Calculated properties

r2SCAN+rVV10 predicts that CsRb2TeF (P4/mmm, No. 123) has an in-plane (ab) hole effective mass of 0.81 m₀ and a hole effective mass along the c axis of 3.6 m₀.
PBEsol+DMFT gives IrRh (R-3m, No. 166) a largest long-lived d-shell local moment in the paramagnetic state of 0.106 μB, a highest instantaneous on-site magnetic moment of the d electrons of 1.292 μB and a ratio of the quasiparticle effective mass to the band mass of 1.100.
r2SCAN meta-GGA gives the point defect V_B^{0} in Sc3Rh5B2 (P4/mbm, No. 127) (boron-rich environment) a formation energy E_f of 1.7 eV.
r2SCAN+rVV10 gives InSe (Pnma, No. 62) a magnetization M of 0.0 Bohr magnetons per atom.
r2SCAN meta-GGA predicts that Be2TeS (I-42d, No. 122) (evaluated at temperature T = 300 K) has a lattice thermal conductivity along the a axis of 31 W m⁻¹ K⁻¹, a b-direction phonon thermal conductivity kph of 31 W m⁻¹ K⁻¹ and a lattice thermal conductivity κl in the c direction of 35 W m⁻¹ K⁻¹.
r2SCAN meta-GGA predicts that Tm2Ni21B6 (Fm-3m, No. 225) has a minimum Ni–B interatomic distance of 2.08 Å, a minimum Ni–Ni interatomic distance of 2.38 Å and a minimum Tm–Ni interatomic distance of 2.51 Å.
r2SCAN meta-GGA predicts that TmPdGe (Imm2, No. 44) has a maximum ρλ over the transport axes of 48.3 ×10⁻¹⁶ Ω m².
r2SCAN meta-GGA gives LiAgGeO3 (Pnma, No. 62) a formation energy of -1.5 eV/atom.
r2SCAN meta-GGA predicts that MgPt (Pm-3m, No. 221) has a g(EF) of 0.45 per eV per atom.
HSE06 with independent particles gives Rb2PdF5 (P4/mmm) an Abbe value based on the HSE06 electronic structure of 3.0, an ion-clamped IPA dielectric constant computed on HSE06 bands of 2.69 and an α_HSE06(193 nm) of 34.59 per μm.
r2SCAN+rVV10 gives AuInZrTe3 (Cmcm, No. 63) an Au 5d PDOS at EF (states/eV/Au atom) of 0.030, an In 5s PDOS at EF (states/eV/In atom) of 0.011, an In 5p PDOS at EF (states/eV/In atom) of 0.038, a Zr 4d PDOS at EF (states/eV/Zr atom) of 0.34, a Te 5s PDOS at EF (states/eV/Te atom) of 0.002 and a Te 5p PDOS at EF (states/eV/Te atom) of 0.058.
r2SCAN meta-GGA gives Sc3Ru3Ge2Si (P-62m) a g(EF) of 0.24 per eV per atom.
r2SCAN+rVV10 and r2SCAN gives alpha-V2O5 (Pmmn, No. 59) an electron–LO-phonon coupling constant αe of 2.80, an electron polaron stabilization energy of 255 meV, a valence-band Fröhlich constant of 3.08 and a binding energy of the hole polaron of 290 meV.
r2SCAN+rVV10 gives C14H32Cl8Fe2N4O6 (P-1) a formation energy of -0.5 eV/atom.
r2SCAN meta-GGA gives SrAuIn (P-62m, No. 189) a spectral extent of optical hyperbolicity of 0.00 eV and a mean ε2 over 800–2500 nm (interband only, no Drude term) of 35.
r2SCAN+U predicts that Mg(VO)2(PO4)2·4H2O (I4/m, No. 87) has a ΘCW of -0.41 K.
r2SCAN+rVV10 predicts that RbKHI3 (Cmcm, No. 63) has an electric field gradient (EFG) Vzz at rubidium nuclei of 2.80 ×10²¹ V/m², an asymmetry parameter η of the Rb EFG tensor of 0.53, an absolute value of the nuclear quadrupole coupling constant of rubidium of 9.04 MHz, a highest zero-field quadrupole resonance frequency of the Rb nuclei of 4.73 MHz, an electric field gradient (EFG) Vzz at potassium nuclei of -2.26 ×10²¹ V/m² and an asymmetry parameter η of the K EFG tensor of 0.06.
r2SCAN+rVV10 gives Tl3SmSc2Te6 (C2/m, No. 12) a hole effective mass mh* at 4° from the (001) normal of 0.14 m₀, a m*h,b of 0.27 m₀ and a m* of holes at 4° from the a-axis of 0.28 m₀.
r2SCAN meta-GGA predicts that Ca2YSbO6 (R3, No. 146) has an elastic shear modulus of 72.1 GPa, a Young modulus of 185 GPa, a lateral contraction ratio ν of 0.28, a density of 4.77 g/cc, a bulk modulus (K) of 139 GPa and an elastic anisotropy index Aᵁ of 0.29.
r2SCAN+rVV10 predicts that Ca2AuBi (Fm-3m, No. 225) has a ratio of bulk to shear moduli (K/G) of 1.72, a longitudinal speed of sound of 3.37 km s⁻¹, a vt of 1.93 km s⁻¹, an average acoustic velocity of 2.14 km s⁻¹, a Debye temperature θD of 213 K and a minimal lattice thermal conductivity (k_min) of 0.45 W m⁻¹ K⁻¹.
r2SCAN+rVV10 gives Li4MnSn2Se7 (Cc, No. 9) a ratio of bulk to shear moduli (K/G) of 2.54, a longitudinal speed of sound of 3.51 km s⁻¹, a vt of 1.78 km s⁻¹, an average acoustic velocity of 2.00 km s⁻¹, a Debye temperature θD of 203 K and a minimal lattice thermal conductivity (k_min) of 0.46 W m⁻¹ K⁻¹.
r2SCAN+rVV10 gives Sr2EuS3 (P-3m1, No. 164) a formation energy of -2.5 eV/atom.
PET-OMat-S (machine-learned potential) predicts that CsKMoOF5 (Imm2, No. 44) has an average volume per atom of 22 A^3/atom.
r2SCAN meta-GGA predicts that CrP2 (Cmc2_1, No. 36) has a theoretical bandgap energy of 0.0 eV.
r2SCAN meta-GGA predicts that Mg5Ag2In4 (Pbam, No. 55) has a Drude plasma energy ħΩ_p of 6.01 eV, a square root of the mean-square Fermi velocity of 9.35 ×10⁵ m/s, a ρλ of 13.6 ×10⁻¹⁶ Ω m², a lowest plasma frequency ωp of 5.11 eV, a maximum Drude plasma frequency of 7.09 eV and a resistivity–mean free path product along the best axis of 10.5 ×10⁻¹⁶ Ω m².
HSE06 hybrid DFT predicts that the (N_O + V_O) complex in alpha-SnO (remark: shallow levels aren't counted) has a highest thermodynamically stable charge state of 1 e and a lowest charge at which the defect is stable of -1 e.
r2SCAN+rVV10 shifted to the HSE06 gap predicts that HgHI (C2, No. 5) has a n∞ of 2.34, an electronic contribution to the dielectric constant of 5.46, an index of refraction n for 589 nm light of 2.59, a zero-frequency electronic birefringence Δn(0) of 0.369, a refractive-index anisotropy at 589 nm of 0.582 and an Abbe number of 5.5.
r2SCAN+SOC predicts that LaPtPdIn (P6_3mc, No. 186) has a theoretical bandgap energy of 0.0 eV.
r2SCAN meta-GGA gives Pt3Ga5Si (C2/c, No. 15) an electric field gradient (EFG) Vzz at silicon nuclei of 0.35 ×10²¹ V/m².
r2SCAN meta-GGA gives Ba2VS4(1 0 0) surface (I4/mmm, No. 139) (11.5 Å thick film) an avg. NN distance rNN of 2.588 Å, a separation of the film's two opposite outermost atomic planes of 9.743 Å and a minimum atomic pair distance r_min of 2.145 Å.
r2SCAN with HSE06 band edges gives Pt vacancy in PtAs2 (Pa-3) (in the growth that favours it most) (remark: further charges may be stable) a midgap formation energy of 3.86 eV.
r2SCAN meta-GGA gives Ga2SiO5 (P-1, No. 2) a density of 5.12 g/cc, a formation energy with respect to competing phases of 25 meV per atom and an E_coh per atom of 5.48 eV/atom.